Computed values

Crystal  Symmetry  Method  Result
Ti2AgB2  Cmmm  DFT-HSE06  unit cell volume 118.2 Å³; number of atoms in the cell 10
MgTiTa2O8  P2  MACE-MPA-0 (machine-learned potential)  cell volume V (Z = 1) 136.5 Å³; volume per atom 11.38 Å³
Heusler TiRu2Al  -  MACE-MPA-0 (machine-learned potential)  volume of the unit cell 228.0 Å³; number of atoms in the cell 16
Cd2Ge2S3Te  Pmmm  DFT (LDA)  unit cell volume 167.6 Å³; number of atoms in the cell 8
half-Heusler LuPtBi  -  OFR2  cell volume (12 atoms) 285.1 Å³
La2CoHfO6  No. 123  DFT-PBEsol  volume of the unit cell (10 atoms) 123.8 Å³
1T-hafnium disulfide  No. 164  r²SCAN+rVV10  cell volume 67.11 Å³; number of formula units Z 1; volume per atom 22.37 Å³
K2AgAuSeS  No. 8  HISS  unit-cell volume (Z = 4) 642.3 Å³
SnAlS2F  No. 123  PET-MAD-S 1.6 (machine-learned potential)  unit cell volume (Z = 1) 85.28 Å³
Sr2PtLi  No. 8  DFT-PBEsol  unit-cell volume (Z = 2) 251.7 Å³
In3Se2  No. 166  DFT-PBEsol  cell volume V (hexagonal axes, Z = 3) 388.9 Å³
TiAl  P3m1  DFT-PBE  conventional cell volume 168.5 Å³; number of formula units Z 5; volume per atom 16.85 Å³